Calculated properties

Calculations on RuSr2LiO6 [I4/m] with PBEsol+DMFT yield an electronic heat capacity coefficient γ of 19.58 mJ/(mol K²).
Calculations on B20 MnSi ((110) biaxial strain, ε_∥ = +1%, ε_⊥ = 0) with PBEsol+DMFT yield an electronic heat capacity coefficient γ of 11.836 mJ/(mol K²). Experimentally, unstrained MnSi (P213) has a Sommerfeld coefficient of 36 mJ/(mol K²).